First-principles data

With r²SCAN, we obtain for tetragonal ThOs₂Si₂ (I4/mmm, #139) (no spin) a density of 12.75 g/cm3, an E_coh of 7.13 eV per atom and a density of states at the Fermi level of 0.492 per eV per atom.

With r²SCAN, we obtain for tetragonal CrSeCl (I4₁md, #109) a density of 4.21 g/cm3, a decomposition energy (negative if stable) of 12 meV atom⁻¹ and an E_coh of 3.59 eV per atom.

Calculations on cubic Ru₃OsSi₄ (Im3̄m, #229) with GGA-PBEsol yield a density of 10.12 g/cm3, a mean NN distance of 2.527 Å, a unit-cell edge length a of 5.837 Å, an Os–neighbour distance averaged over the 8 closest atoms of 2.527 Å and a Ru–neighbour distance averaged over the 8 closest atoms of 2.527 Å.

Calculations on tetragonal Cs₂BeMn₂Se₄ (P4₂/nnm, #134) with r2SCAN+rVV10 yield a density of 4.60 g/cm3, a decomposition energy (negative if stable) of 32 meV atom⁻¹ and an E_coh of 3.75 eV per atom.

Calculations on hexagonal KAu₂Bi (P6₃/mmc, #194) with r²SCAN yield a density of 8.69 g/cm3, a decomposition energy (negative if stable) of 122 meV atom⁻¹, an E_coh of 2.69 eV per atom and a density of states at the Fermi level of 0.33 per eV per atom.

With r2SCAN+D4, we obtain for monoclinic diyttrium trichloride (Y₂Cl₃) (C2/m, #12) a density of 3.65 g/cm3 and a decomposition energy (negative if stable) of -59 meV atom⁻¹.

Calculations on cubic YNiPdSn (F4̄3m, #216) with r²SCAN yield a density of 8.56 g/cm3, a decomposition energy (negative if stable) of 109 meV atom⁻¹, an E_coh of 4.67 eV per atom and a density of states at the Fermi level of 0.56 per eV per atom.

Calculations on monoclinic Na₄SnO₃ (Cc, #9) with GGA-PBE yield a density of 3.10 g/cm3 and an E_coh of 3.50 eV per atom.

In the lab, BaFe2O4 (hexagonal, P63/mmc) shows a density of 4.78 g/cm³ (298 K, X-ray). With r2SCAN+U, we obtain for trigonal barium monoferrite (BaFe₂O₄) (P3̄1m, #162) a density of 4.68 g/cm3 and a decomposition energy (negative if stable) of -23 meV atom⁻¹.

Calculations on NaAlSe2 (I-4) (no spin) with r2SCAN+rVV10 yield a density of 3.23 g/cm3 and an E_coh of 3.68 eV per atom.

With r2SCAN+rVV10, we obtain for rhombohedral U₆Ni₆Sb₅As₃ (R3, #146) a density of 11.05 g/cm3, a decomposition energy (negative if stable) of 16 meV atom⁻¹ and an E_coh of 5.12 eV per atom.

Calculations on KPH2S4 (Fdd2) with r2SCAN+rVV10 yield a density of 1.89 g/cm3 and an E_coh of 3.22 eV per atom.

Calculations on orthorhombic FeNbCl₈ (Cmcm, #63) with r2SCAN+U+rVV10 yield a density of 2.69 g/cm3 and a decomposition energy (negative if stable) of 39 meV atom⁻¹.

When Bi2Te2Se (R-3m) is measured, the density is 7.5 g/cm³ (kawazulite). With r2SCAN+rVV10, we obtain for tetradymite-type Bi₂Te₂Se a density of 7.49 g/cm3, a decomposition energy (negative if stable) of -9 meV atom⁻¹ and an E_coh of 2.88 eV per atom.

With GGA-PBE, we obtain for tetragonal Cs₄SiTe₄ (I4̄2m, #121) a density of 2.84 g/cm3, a decomposition energy (negative if stable) of 55 meV atom⁻¹ and an E_coh of 2.73 eV per atom.

In the lab, Pt2Si (P-62m) shows a density of 16.271 g/cm³ (β, Fe2P type, X-ray density) and a = 6.43 Å (hP9). Calculations on beta-diplatinum silicide with GGA-PBEsol yield a density of 16.11 g/cm3, a mean NN distance of 2.422 Å, a unit-cell edge length a of 6.491 Å, a c-axis lattice parameter of 3.543 Å and an average distance from the Pt site to its first coordination shell of 2.671 Å.